{"formula": "NbSi", "sg": "Cmmm", "xc": "r2SCAN", "electronic density of states near the Fermi level (within about 0.2 eV) [states/eV per atom]": 0.477, "avg. Fermi velocity vF [10⁵ m/s]": 7.914}
{"formula": "CaIn4LaPd2", "sg": "Amm2", "xc": "r2SCAN", "Drude plasma frequency [eV]": 3.60, "root-mean-square Fermi velocity [×10⁵ m/s]": 5.12, "product of resistivity and mean free path [×10⁻¹⁶ Ω m²]": 20.8, "ωp,min [eV]": 3.45, "ωp,max [eV]": 3.70, "ρ × λ (best axis) [×10⁻¹⁶ Ω m²]": 20.0}